formula  symmetry  method  result
bismuth antimonide BiSb₇  Pm, No. 6  r²SCAN+rVV10  unit cell volume 251.1 Å³; number of formula units Z 1; volume per atom 31.39 Å³
Y2SnSi2  P4/mbm  r2SCAN meta-GGA  unit cell volume (Z = 2) 222.9 Å³
Hf2CSn MAX phase  P63/mmc  GGA-PBEsol  unit cell volume 135.6 Å³; number of atoms in the cell 8
TaS₄At  P1̄, No. 2  r²SCAN+rVV10  unit cell volume 313.9 Å³; number of atoms in the cell 12
B₂AsSb  R3m, No. 160  PET-OMat-S+D3(BJ) (machine-learned potential)  unit cell volume (hexagonal axes, Z = 3) 189.0 Å³
Sb₁₀Se₃  R3̄m, No. 166  PBE+D3(BJ)  unit cell volume (hexagonal axes, Z = 3) 1106 Å³
Ir₂Co₄AlGa₅ intermetallic  I4/mmm, No. 139  SevenNet-l3i5 (machine-learned potential)  unit cell volume 304.7 Å³; number of atoms in the cell 24
Hf₃C₂N  C2/m, No. 12  revTPSS  unit cell volume (Z = 4) 289.5 Å³
nickel boride Ni₂B  P6₃/mmc, No. 194  HSE06 hybrid DFT  unit cell volume 54.65 Å³; number of formula units Z 2
Pb2GeO4  I4/mmm  r2SCAN meta-GGA  unit cell volume 190.9 Å³; number of atoms in the cell 14
ytterbium oxide YbO  Fm3̄m, No. 225  HSE06 hybrid DFT  unit cell volume (Z = 4) 115.9 Å³
yttrium gallium silicide Y₂GaSi₂  C2/m, No. 12  DFT-LDA  unit cell volume 193.3 Å³; number of atoms in the cell 10; volume per atom 19.33 Å³
TiIrZn₂ intermetallic  Pmmn, No. 59  r2SCAN meta-GGA  unit cell volume (Z = 2) 113.9 Å³
TiCoGa₅ intermetallic  P4/mmm, No. 123  GGA-PBE  unit cell volume 108.3 Å³; number of atoms in the cell 7
AuAg3In2  Amm2  HSE06 hybrid DFT  unit cell volume (12 atoms) 230.0 Å³
yttrium copper telluride YCuTe₂  Cm, No. 8  BLYP  unit cell volume 246.8 Å³; number of formula units Z 2
tantalum titanium chromium phosphide TaTi₂Cr₃P₃  Amm2, No. 38  GGA-PBEsol  unit cell volume 226.4 Å³; number of formula units Z 2
zirconium telluride Zr₃Te₂  I4/mmm, No. 139  optB86b-vdW  unit cell volume 250.6 Å³; number of atoms in the cell 10
zinc cadmium phosphide ZnCd₃P₈  P1, No. 1  r2SCAN meta-GGA  unit cell volume 268.8 Å³; number of formula units Z 1
Co₄Pt₄Cu intermetallic  C2/m, No. 12  r2SCAN meta-GGA  unit cell volume (18 atoms) 237.8 Å³; volume per atom 13.21 Å³
Sc₃As₂S  C2/m, No. 12  MS1  unit cell volume (Z = 2) 238.2 Å³
D022 NbNi₃  -  r2SCAN meta-GGA  unit cell volume 96.40 Å³; number of formula units Z 2
cadmium copper titanium selenide CdCuTiSe₄  I4̄, No. 82  TM  unit cell volume (14 atoms) 345.3 Å³; volume per atom 24.66 Å³
CoNi₂Cu intermetallic  R3̄m, No. 166  PET-OMat-S (machine-learned potential)  unit cell volume (hexagonal axes) 132.1 Å³; number of formula units Z 3